Simulation summary

Compound, Symmetry, Method, Remark, Result
2H-WSe2, -, LDA, -, conventional cell volume (6 atoms) 117.3 Å³
Sb3Al2N3P2, Cm, PET-OMat-S (machine-learned potential), -, volume of the unit cell 409.8 Å³; number of atoms in the cell 20
Ba3Al2GeSi, C2/m, PET-OMat-S (machine-learned potential), -, unit-cell volume 899.1 Å³; number of atoms in the cell 28; volume per atom 32.11 Å³
PbFCl-type SrFI, -, SevenNet-0 (machine-learned potential), doubtful: it relaxed to a cell whose proportions differ from the given one's by over 8%, cell volume V (6 atoms) 179.1 Å³
MnS, P63/mmc, PBEsol, -, volume of the unit cell 53.63 Å³; number of atoms in the cell 4
YCrTiO5, Pbam, r²SCAN+U, -, unit cell volume 363.5 Å³; number of atoms in the cell 32
FeIr2Al3, P4/mmm, BEEF-vdW, -, unit cell volume (6 atoms) 78.60 Å³
Zr3W2N8, Cmce, r2SCAN, -, cell volume (Z = 4) 699.4 Å³
Na3NbS4, I-43m, r2SCAN, -, volume of the unit cell 365.1 Å³; number of atoms in the cell 16
MoMn3AlAs4, Cm, r²SCAN+rVV10, -, unit-cell volume 316.1 Å³; number of atoms in the cell 18
GaV5O10, P-1, r²SCAN+U, -, conventional cell volume 163.7 Å³; number of formula units Z 1
La3LuS4, Pm-3m, PBEsol, -, unit cell volume (Z = 1) 185.4 Å³
Ba2CaSbBr2Cl, P4/mmm, optB88-vdW, -, unit cell volume (7 atoms) 276.6 Å³; volume per atom 39.52 Å³
C6H3B3F9K3, P-1, r²SCAN+rVV10, -, unit-cell volume 605.3 Å³; number of formula units Z 2; volume per atom 12.61 Å³
KBi2, Fd-3m, r²SCAN+rVV10, -, cell volume V (24 atoms) 846.2 Å³; volume per atom 35.26 Å³
CaReN3, C2/c, r2SCAN, -, volume of the unit cell 619.6 Å³; number of formula units Z 8
AgGaSnSe4, I-4, PBEsol, -, unit cell volume 367.0 Å³; number of formula units Z 2
LiZn2ScSe4, I-42m, HSE06, -, cell volume V (Z = 2) 393.4 Å³
NbN, Fm-3m, SevenNet-l3i5 (machine-learned potential), -, volume of the conventional unit cell 88.29 Å³; number of formula units Z 4; volume per atom 11.04 Å³
Cs2SiSeS2, C2/m, r²SCAN+rVV10, -, cell volume 807.1 Å³; number of atoms in the cell 24
CsBeF3, Pnma, HSE06, -, cell volume V (20 atoms) 382.8 Å³
PbGeSi2O8, C2, PBEsol, -, volume of the conventional unit cell (24 atoms) 364.0 Å³
VRu3Ir3, P63/m, r2SCAN, -, unit cell volume 191.5 Å³; number of atoms in the cell 14
KLaCs2I6, R3, r2SCAN, -, "unit-cell volume (hexagonal axes, Z = 3) 1593 Å³"